{"formula": "Ta2Nb4C3As3", "sg": "C2/c", "xc": "r²SCAN", "nearest-neighbour bond length d(Ta–C) [angstrom]": 2.20, "nearest-neighbour bond length d(Nb–C) [angstrom]": 2.24, "nearest-neighbour bond length d(Nb–As) [angstrom]": 2.66}
{"formula": "K3In2I5", "sg": "C2/m", "xc": "r²SCAN", "formation energy per atom [eV atom⁻¹]": -1.34}